Formula; Space group; System; Functional; Remark; Result
ZrOs3B2; P6/mmm; -; r2SCAN meta-GGA; -; "ρ 14.71 g/cm³; energy above the convex hull of competing phases 163 meV/atom; cohesion energy 7.39 eV/atom; DOS(EF) 0.71 per eV per atom"
bismuth platinate; Fd-3m; holes in the valence band; HSE06 + spin-orbit coupling; -; "peak τ-scaled power factor σS²/τ at room temperature 4.4 ×10¹⁰ W/(m K² s); peak τ-scaled power factor σS²/τ at 600 K 12 ×10¹⁰ W/(m K² s); peak τ-scaled power factor σS²/τ at 900 K 21 ×10¹⁰ W/(m K² s)"
NbFeNiGa; I-4m2; -; DFT (PBEsol); -; volume 13 Å3/atom
cementite-type triiron boride; -; -; r2SCAN meta-GGA; -; "root-mean-square displacement of iron atoms along a at 298 K 0.062 Å; b-axis RMS displacement of Fe at 298 K 0.064 Å; root mean square atomic displacement (Fe, ∥ c, 298 K) 0.065 Å; root-mean-square displacement of boron atoms along a at 298 K 0.068 Å; b-axis RMS displacement of B at 298 K 0.074 Å; root mean square atomic displacement (B, ∥ c, 298 K) 0.077 Å"
Mn2Na2S6Sn; C2/m; -; r2SCAN meta-GGA; -; "NN Mn–S separation 2.36 Å; NN Sn–S separation 2.51 Å; NN Na–S separation 2.81 Å"
CrP2RbS2Se5; C2; -; r2SCAN+rVV10; -; "G-modulus 10.7 GPa; E-modulus 27.7 GPa; lateral contraction ratio ν 0.29; ρ 3.76 g/cm³; B 20.4 GPa; elastic anisotropy (universal index) 4.1"
ClDyO4W; C2/m; -; r2SCAN meta-GGA; 4f levels left out; "hull distance 0.0 meV/atom; ρ 6.11 g/cm³; spin-orbit-corrected formation energy per atom -2.836 eV/atom"
CSn3; Imm2; -; DFT (PBEsol); -; heat of formation 0.5 eV/atom
amorphous GeO2-SiO2-TiO2-Ta2O5 (28.9 mol% SiO2, 24.4 mol% TiO2 and 11.1 mol% Ta2O5, balance GeO2); -; -; r2SCAN+rVV10; "a learned potential made the glass; this method failed its lab check; its conductivities tend to be low"; thermal conductivity (Allen-Feldman, 600 K) 0.794 W m⁻¹ K⁻¹
AgSe3SrY; P21/m; T = 300 K; r2SCAN+rVV10; -; "intragrain lattice thermal conductivity along a for a grain size of 100 nm 0.93 W m⁻¹ K⁻¹; single-grain lattice thermal conductivity κl (b axis, 100 nm grain) 1.5 W m⁻¹ K⁻¹; single-grain lattice thermal conductivity κl (c axis, 100 nm grain) 0.77 W m⁻¹ K⁻¹"
tetragonal SnF4(001) on top of cubic BaZrO3(100); -; -; r2SCAN+rVV10; -; "work of interfacial separation 0.640 J m⁻²; minimum atom–atom distance between film and substrate 2.31 Å; interface dipole 1.71 eV"
O20Sn9Ti; C2/m; substitutional nitrogen on the oxygen site, most favourable growth environment for this defect, position 4i, (x, y, z) = (0.06, 0, 0.25); r2SCAN with HSE06 band edges; further charges may be stable; defect formation energy E^f for a mid-gap Fermi level 2.83 eV
barringerite (diiron phosphide); -; -; r2SCAN meta-GGA; -; "colour parameter L* 78; CIELAB a* (+ red, − green) 3; b* 1; CIELAB chroma C* 3"
ordered InAs0.2Sb0.8; R3m; -; optB88-vdW; -; heat of formation -0.1 eV/atom
ordered SnSe0.25S0.75; Pm; -; r2SCAN+rVV10 and r2SCAN; -; elastic tensor component C46 0.2 GPa
B2GdRu3; P6/mmm; -; r2SCAN meta-GGA; -; magnetic moment 1.1 μ_B/atom
ScCoNiZn; F-43m; -; r2SCAN meta-GGA; -; "Sc 3d partial density of states at the Fermi level per eV per Sc atom 0.34; Co 3d partial density of states at the Fermi level per eV per Co atom 0.25; Ni 3d partial density of states at the Fermi level per eV per Ni atom 0.20; Zn 3d partial density of states at the Fermi level per eV per Zn atom 0.009"
F6InNb; R-3; -; HSE06 hybrid DFT; -; calculated bandgap energy 3.8 eV
MgPd6Rh; P4/mmm; -; r2SCAN meta-GGA; -; volume 15 Å3/atom
BaSrMg2F8; I-4; at 300 K; r2SCAN meta-GGA; -; "median phonon mean free path for heat conduction 4.9 nm; thermal-conductivity-weighted median phonon group velocity 2.2 km s⁻¹; median lifetime of heat-carrying phonons 1.9 ps"
CaAgSb2; P4/nmm; -; r2SCAN+rVV10; -; "dip position in the reflection spectrum 470 nm; reflectance at the dip minimum 22 %"
GST124; R3m; -; r2SCAN + spin-orbit coupling; The undoped crystal's own electrons and holes change the coefficient by 10 μV/K or more up to 10¹⁹ per cm³ at 300 K, up to 10²⁰ at 600 K and up to 10²⁰ at 900 K, and the second set's often at heavier doping and lower temperature too. Those values hang on the overlap, and on giving electrons and holes the same relaxation time. r2SCAN can close a real gap. HSE06 gives these bands no gap; "intrinsic carrier conc. (T = 300 K) 1e+19 cm^-3; intrinsic carrier conc. (T = 600 K) 2.7e+19 cm^-3; intrinsic carrier conc. (T = 900 K) 5.9e+19 cm^-3"
FHg2Rb; Cmcm; -; r2SCAN+rVV10; -; "NN Rb–F separation 2.71 Å; smallest mercury–mercury separation d_min 3.16 Å"
O6RhSnSr2; P21/c; -; HSE06 hybrid DFT; -; calculated minimum direct band gap 1.70 eV